Calculated properties

monoclinic Na1 S2 Sb1 (space group C2/m) by r2SCAN shifted to the HSE06 gap → limiting efficiency of a 0.5-micrometre-thick solar cell based on the direct absorption spectrum 28.0 %